compound	space group	functional	result
Nb6O13	C2/m	r2SCAN	volume of the conventional unit cell 519.1 Å³; number of formula units Z 2
Ge6S5Se	P-3m1	PBEsol	cell volume V 232.9 Å³; number of formula units Z 1
TiCO3	C2/m	r²SCAN+U+rVV10	unit cell volume (Z = 8) 553.6 Å³; volume per atom 13.84 Å³
LiRhIn2	Fm-3m	PBEsol	volume of the unit cell (16 atoms) 265.9 Å³
SrTl5PbH	P4/nmm	r²SCAN+rVV10	unit cell volume 437.0 Å³; number of formula units Z 2; volume per atom 27.31 Å³
YTi2Ge	Cmcm	PBE	cell volume V (Z = 4) 324.8 Å³
Pt2CdAl	P4/mmm	r²SCAN+D3(BJ)-ATM+SOC	unit cell volume (Z = 1) 61.96 Å³
MgInAlO4	R3m	r2SCAN	unit cell volume (hexagonal axes) 234.0 Å³; number of formula units Z 3
SrPbOSe2	Pnma	MACE-MPA-0 (machine-learned potential)	conventional cell volume 512.3 Å³; number of formula units Z 4
LaThZn	Ima2	PBEsol	volume of the conventional unit cell (12 atoms) 313.8 Å³; volume per atom 26.15 Å³
AuLaO2	P63/mmc	r²SCAN+D4	unit cell volume (Z = 2) 126.5 Å³; volume per atom 15.82 Å³
PdSO3	P2_1/m	r²SCAN+rVV10	cell volume (10 atoms) 139.4 Å³
Mg3Y3Zn2Al	P-62m	SCAN	unit-cell volume 206.0 Å³; number of atoms in the cell 9
Zn2GeSiP4	I-4	r2SCAN	unit cell volume 310.4 Å³; number of formula units Z 2; volume per atom 19.40 Å³
TiV4WSi2	P-4m2	r2SCAN	conventional cell volume 108.6 Å³; number of atoms in the cell 8
PbHg2I6	P1	r²SCAN+rVV10	conventional cell volume 368.5 Å³; number of atoms in the cell 9